Calculations on CrGa2Hf6 (P-62m) with r2SCAN yield a field gradient Vzz (Cr) of 5.44 ×10²¹ V/m², a field gradient's asymmetry (Cr) of 0.04, a quadrupole coupling size (Cr) of 19.7 MHz, a highest NQR line (Cr) of 9.86 MHz, a field gradient Vzz (Ga) of 9.16 ×10²¹ V/m² and a field gradient's asymmetry (Ga) of 0.03.